DFT results

formula & space group & theory & N(E$_F$) with SOC [per eV per atom] \\
\hline
Ca$_2$MgPtAl$_3$Ge$_2$ & Amm2, No. 38 & DFT (r2SCAN) & 0.30 \\
Mg2Ni3Sb & R-3m & DFT (r2SCAN) & 0.54 \\